Calculated properties

formula & symmetry & case & theory & remark & result \\
\hline
BaZnO2 & P3121 & N on O's site & r2SCAN with HSE06 band edges & - & ZPL position for hole capture by a center of charge -1 2.21 eV; relaxation energy for hole capture in charge state -1 0.72 eV; average phonon energy ⟨ħω⟩ for hole trapping at a defect of charge -1 44 meV; S (Huang–Rhys, lower bound) for h⁺ capture at q = -1 16.2; classical activation energy for non-radiative capture of a hole by the defect with charge -1 0.78 eV; E$_{em}$ (radiative h⁺ capture, initial charge -1) 1.49 eV \\
R-diniobium pentoxide & - & C$_{\mathrm{O}}$, 2a (0, 0, 0) & DD-RSH-CAM & - & ZPL position for hole capture by a center of charge +3 3.49 eV; relaxation energy for hole capture in charge state +3 1.04 eV; average phonon energy ⟨ħω⟩ for hole trapping at a defect of charge +3 104 meV; S (Huang–Rhys, lower bound) for h⁺ capture at q = +3 10.0; classical activation energy for non-radiative capture of a hole by the defect with charge +3 1.44 eV; E$_{em}$ (radiative h⁺ capture, initial charge +3) 2.45 eV \\
15R-carborundum & - & B$_{\mathrm{C}}$, 3a (0, 0, 0.05) & r2SCAN with HSE06 band edges & further charges may be stable & zero-phonon energy for electron capture at a centre of charge 0 1.93 eV; lattice reorganization energy λ (e⁻ capture, initial q = 0) 0.26 eV; average phonon energy ⟨ħω⟩ for electron trapping at a defect of charge 0 91 meV; lower-bound Huang-Rhys factor for capture of an electron by the defect with charge 0 2.8; classical barrier for nonradiative electron capture in the 0 charge state 2.73 eV; luminescence band maximum for radiative capture of an electron by the defect with charge 0 1.67 eV \\
orthorhombic BaN$_2$Si & Cmce & N$_{\mathrm{i}}$ & r2SCAN with HSE06 band edges & - & zero-phonon energy for electron capture at a centre of charge 0 2.30 eV; lattice reorganization energy λ (e⁻ capture, initial q = 0) 0.70 eV; average phonon energy ⟨ħω⟩ for electron trapping at a defect of charge 0 80 meV; lower-bound Huang-Rhys factor for capture of an electron by the defect with charge 0 8.7; classical barrier for nonradiative electron capture in the 0 charge state 0.92 eV; luminescence band maximum for radiative capture of an electron by the defect with charge 0 1.60 eV \\
monoclinic double perovskite InNbO$_6$Sr$_2$ & - & F$_{\mathrm{O}}$, 4e site (0.26, 0.73, 0.46) & r2SCAN with HSE06 band edges & further charges may be stable & ZPL position for hole capture by a center of charge 0 4.25 eV; relaxation energy for hole capture in charge state 0 0.97 eV; average phonon energy ⟨ħω⟩ for hole trapping at a defect of charge 0 77 meV; S (Huang–Rhys, lower bound) for h⁺ capture at q = 0 12.6; classical activation energy for non-radiative capture of a hole by the defect with charge 0 2.77 eV; E$_{em}$ (radiative h⁺ capture, initial charge 0) 3.28 eV \\
lime (CaO) & - & N$_{\mathrm{O}}$ & r2SCAN with HSE06 band edges & - & zero-phonon energy for electron capture at a centre of charge 0 2.86 eV; lattice reorganization energy λ (e⁻ capture, initial q = 0) 0.83 eV; average phonon energy ⟨ħω⟩ for electron trapping at a defect of charge 0 54 meV; lower-bound Huang-Rhys factor for capture of an electron by the defect with charge 0 15.3; luminescence band maximum for radiative capture of an electron by the defect with charge 0 2.02 eV \\
GaVO4 & C2/m & interstitial H & r2SCAN with HSE06 band edges & - & ZPL position for hole capture by a center of charge 0 2.65 eV; relaxation energy for hole capture in charge state 0 0.88 eV; E$_{em}$ (radiative h⁺ capture, initial charge 0) 1.78 eV; emission FWHM at 300 K for hole capture in charge state 0 0.62 eV \\
Si2SeS3 & Cm & F on Se's site & r2SCAN+rVV10 with HSE06 band edges & - & zero-phonon energy for electron capture at a centre of charge +1 2.20 eV; classical barrier for nonradiative electron capture in the +1 charge state 0.04 eV \\
triclinic Ge$_4$S$_3$Se & P$\bar{1}$ & S$_{\mathrm{i}}$ & r2SCAN+rVV10 with HSE06 band edges & further charges may be stable & zero-phonon energy for electron capture at a centre of charge +1 1.42 eV; lattice reorganization energy λ (e⁻ capture, initial q = +1) 0.25 eV; luminescence band maximum for radiative capture of an electron by the defect with charge +1 1.18 eV; emission bandwidth at 300 K for electron capture by a center of charge +1 0.28 eV \\
Ta3N5 & Cmcm & Mo on Ta's site, site 8f at 0 0.13 0.56 & HSE06 & - & ZPL position for hole capture by a center of charge 0 1.69 eV; relaxation energy for hole capture in charge state 0 0.62 eV; average phonon energy ⟨ħω⟩ for hole trapping at a defect of charge 0 68 meV; S (Huang–Rhys, lower bound) for h⁺ capture at q = 0 9.2; classical activation energy for non-radiative capture of a hole by the defect with charge 0 0.46 eV; E$_{em}$ (radiative h⁺ capture, initial charge 0) 1.07 eV \\
H-lanthanum orthoborate & - & B$_{\mathrm{i}}$ & r2SCAN with HSE06 band edges & further charges may be stable & zero-phonon energy for electron capture at a centre of charge +2 3.48 eV; lattice reorganization energy λ (e⁻ capture, initial q = +2) 1.90 eV; average phonon energy ⟨ħω⟩ for electron trapping at a defect of charge +2 72 meV; lower-bound Huang-Rhys factor for capture of an electron by the defect with charge +2 26.3; classical barrier for nonradiative electron capture in the +2 charge state 0.33 eV; luminescence band maximum for radiative capture of an electron by the defect with charge +2 1.58 eV \\
kyawthuite (bismuth antimonate) & C2/c & Bi$_{\mathrm{Sb}}$ & r2SCAN with HSE06 band edges & further charges may be stable & ZPL position for hole capture by a center of charge -2 2.91 eV; relaxation energy for hole capture in charge state -2 0.79 eV; average phonon energy ⟨ħω⟩ for hole trapping at a defect of charge -2 64 meV; S (Huang–Rhys, lower bound) for h⁺ capture at q = -2 12.3; E$_{em}$ (radiative h⁺ capture, initial charge -2) 2.11 eV \\
hexagonal cesium cadmium tribromide & - & V$_{\mathrm{Cs}}$ & r2SCAN+rVV10 with HSE06 band edges & further charges may be stable & zero-phonon energy for electron capture at a centre of charge 0 3.27 eV; lattice reorganization energy λ (e⁻ capture, initial q = 0) 1.13 eV; average phonon energy ⟨ħω⟩ for electron trapping at a defect of charge 0 16 meV; lower-bound Huang-Rhys factor for capture of an electron by the defect with charge 0 70.9; classical barrier for nonradiative electron capture in the 0 charge state 1.02 eV; luminescence band maximum for radiative capture of an electron by the defect with charge 0 2.15 eV \\
monoclinic Ag$_2$Al$_2$Se$_3$Te & C2 & F$_{\mathrm{Te}}$ & r2SCAN+rVV10 with HSE06 band edges & - & zero-phonon energy for electron capture at a centre of charge 0 1.27 eV; lattice reorganization energy λ (e⁻ capture, initial q = 0) 0.36 eV; average phonon energy ⟨ħω⟩ for electron trapping at a defect of charge 0 30 meV; lower-bound Huang-Rhys factor for capture of an electron by the defect with charge 0 12.1; classical barrier for nonradiative electron capture in the 0 charge state 0.58 eV; luminescence band maximum for radiative capture of an electron by the defect with charge 0 0.91 eV \\
tetragonal CaO$_8$V$_2$Zr & I$\bar{4}$m2 & Vac$_{\mathrm{Zr}}$ & r2SCAN with HSE06 band edges & further charges may be stable & zero-phonon energy for electron capture at a centre of charge -1 2.16 eV; lattice reorganization energy λ (e⁻ capture, initial q = -1) 1.93 eV \\
trigonal Ga$_3$O$_{14}$SbSi$_2$Sr$_3$ & P321 & Mg$_{\mathrm{Ga}}$ & r2SCAN with HSE06 band edges & further charges may be stable & zero-phonon energy for electron capture at a centre of charge 0 3.78 eV; lattice reorganization energy λ (e⁻ capture, initial q = 0) 1.32 eV; average phonon energy ⟨ħω⟩ for electron trapping at a defect of charge 0 57 meV; lower-bound Huang-Rhys factor for capture of an electron by the defect with charge 0 23.2; classical barrier for nonradiative electron capture in the 0 charge state 1.15 eV; luminescence band maximum for radiative capture of an electron by the defect with charge 0 2.46 eV \\
monoclinic AsAuO$_4$ & C2/c & O$_{\mathrm{i}}$ & r2SCAN with HSE06 band edges & further charges may be stable & zero-phonon energy for electron capture at a centre of charge +1 2.69 eV; lattice reorganization energy λ (e⁻ capture, initial q = +1) 1.81 eV; luminescence band maximum for radiative capture of an electron by the defect with charge +1 0.88 eV; emission bandwidth at 300 K for electron capture by a center of charge +1 0.76 eV \\
3R beta-cuprous thiocyanate & - & F$_{\mathrm{S}}$ & r2SCAN with HSE06 band edges & further charges may be stable & zero-phonon energy for electron capture at a centre of charge 0 2.37 eV; lattice reorganization energy λ (e⁻ capture, initial q = 0) 0.48 eV; average phonon energy ⟨ħω⟩ for electron trapping at a defect of charge 0 53 meV; lower-bound Huang-Rhys factor for capture of an electron by the defect with charge 0 9.1; classical barrier for nonradiative electron capture in the 0 charge state 1.84 eV; luminescence band maximum for radiative capture of an electron by the defect with charge 0 1.88 eV \\
trigonal Ge$_3$O$_8$Si & P3$_2$21 & Al$_{\mathrm{Si}}$ & HSE06 & further charges may be stable & zero-phonon energy for electron capture at a centre of charge 0 4.48 eV; lattice reorganization energy λ (e⁻ capture, initial q = 0) 1.25 eV; average phonon energy ⟨ħω⟩ for electron trapping at a defect of charge 0 73 meV; lower-bound Huang-Rhys factor for capture of an electron by the defect with charge 0 17.1; classical barrier for nonradiative electron capture in the 0 charge state 2.09 eV; luminescence band maximum for radiative capture of an electron by the defect with charge 0 3.23 eV \\
rhombohedral AlGaO$_3$ & R32 & V$_{\mathrm{O}}$, 9e site (0.71, 0, 0.5) & r2SCAN with HSE06 band edges & - & zero-phonon energy for electron capture at a centre of charge +1 3.03 eV; lattice reorganization energy λ (e⁻ capture, initial q = +1) 1.71 eV; average phonon energy ⟨ħω⟩ for electron trapping at a defect of charge +1 51 meV; lower-bound Huang-Rhys factor for capture of an electron by the defect with charge +1 33.5; classical barrier for nonradiative electron capture in the +1 charge state 0.26 eV; luminescence band maximum for radiative capture of an electron by the defect with charge +1 1.32 eV \\
orthorhombic S$_5$Th$_2$ & Pbcn & As$_{\mathrm{S}}$, 8d site (0.1, 0.4, 0.15) & r2SCAN with HSE06 band edges & further charges may be stable & zero-phonon energy for electron capture at a centre of charge 0 2.12 eV; lattice reorganization energy λ (e⁻ capture, initial q = 0) 0.40 eV; average phonon energy ⟨ħω⟩ for electron trapping at a defect of charge 0 21 meV; lower-bound Huang-Rhys factor for capture of an electron by the defect with charge 0 19.4; classical barrier for nonradiative electron capture in the 0 charge state 1.85 eV; luminescence band maximum for radiative capture of an electron by the defect with charge 0 1.72 eV \\
HgZn3Se4 & Pmn21 & Hg vacancy & r2SCAN+rVV10 with HSE06 band edges & further charges may be stable & zero-phonon energy for electron capture at a centre of charge -1 1.11 eV; lattice reorganization energy λ (e⁻ capture, initial q = -1) 0.37 eV; average phonon energy ⟨ħω⟩ for electron trapping at a defect of charge -1 18 meV; lower-bound Huang-Rhys factor for capture of an electron by the defect with charge -1 21.1; classical barrier for nonradiative electron capture in the -1 charge state 0.37 eV; luminescence band maximum for radiative capture of an electron by the defect with charge -1 0.74 eV \\
tetradymite (Bi$_2$STe$_2$) & - & S$_{\mathrm{Bi}}$ & r2SCAN+rVV10 with HSE06 band edges & further charges may be stable & ZPL position for hole capture by a center of charge -1 0.41 eV; relaxation energy for hole capture in charge state -1 0.23 eV; average phonon energy ⟨ħω⟩ for hole trapping at a defect of charge -1 15 meV; S (Huang–Rhys, lower bound) for h⁺ capture at q = -1 15.4; classical activation energy for non-radiative capture of a hole by the defect with charge -1 0.04 eV \\
monoclinic BNaO$_8$S$_2$ & P2/c & V$_{\mathrm{O}}$, at (x, y, z) = (0.33, 0.34, 0.81), Wyckoff 4g & r2SCAN with HSE06 band edges & further charges may be stable & zero-phonon energy for electron capture at a centre of charge +2 6.09 eV; lattice reorganization energy λ (e⁻ capture, initial q = +2) 4.38 eV; average phonon energy ⟨ħω⟩ for electron trapping at a defect of charge +2 36 meV; lower-bound Huang-Rhys factor for capture of an electron by the defect with charge +2 120.1; classical barrier for nonradiative electron capture in the +2 charge state 0.17 eV; luminescence band maximum for radiative capture of an electron by the defect with charge +2 1.71 eV \\